NbCuO3 [C2/m, monoclinic], substitutional Ti on the Nb site, 4h site at (0, 0.2, 0.5) by r²SCAN with HSE06 band edges (remark: further charges may be stable) → E_c − ε(0/−1) 1.74 eV
Ir3NiCa2As4 [P-4m2, tetragonal] by r2SCAN meta-GGA → bare intraband plasma frequency ħω_p 3.92 eV, lowest unscreened intraband plasma energy over electric-field directions 2.15 eV, ħω of the lowest plasmon 19.10 eV, plasmonic figure of merit −ε′/ε″ at 633 nm 0.35, solar absorptance at zero transmittance 43 %, luminous transmittance of a 10 nm thick film 41 %
As2OS2 [P-1, triclinic] by r²SCAN+rVV10 → in-plane electron effective mass 3.2 mₑ, electron effective mass m_n* (density of states) 1.6 mₑ, effective density of states for electrons at room temperature 5.2e+19 cm^-3, energy distance from the lowest conduction band to the next 0.61 eV, effective mass of a hole (m*_h) 1.7 mₑ, in-plane hole effective mass 2.0 mₑ
Ca2Ni4ZnSb3 [P-4m2] by r2SCAN meta-GGA → 400–700 nm absorption cross section per volume of a sphere in water in the small-particle limit 27 μm²/μm³, 700–1350 nm absorption cross section per volume of a sphere in water in the small-particle limit 7.4 μm²/μm³
Ni3Gd [R-3m, rhombohedral], (10-11) slab, terminated by a half-occupied layer of Gd over Ni by r2SCAN meta-GGA → WF 3.06 eV
AlBa3P3 [Cmce, orthorhombic], p-type conduction by r²SCAN + SOC (remark: The undoped crystal's own electrons and holes change the coefficient by 10 μV/K or more up to 10¹⁸ per cm³ at 900 K, and the second set's often at heavier doping and lower temperature too. Those values hang on the gap, and on giving electrons and holes the same relaxation time. r2SCAN usually makes a gap too narrow. HSE06 gives these bands a gap of 1.31 eV) → maximum PF/τ at room temperature 10 ×10¹⁰ W/(m K² s), maximum PF/τ at 600 K 20 ×10¹⁰ W/(m K² s), maximum PF/τ at 900 K 25 ×10¹⁰ W/(m K² s)
Li2Ba3ZrP4O16 [P-1, triclinic] by r2SCAN meta-GGA → magnetic moment per atom 0.00 Bohr magnetons per atom
Mn2RuRh [P4/mmm] by r2SCAN meta-GGA → interband imaginary permittivity ε″ at 3 eV 18, interband imaginary permittivity ε″ at 5 eV 9.8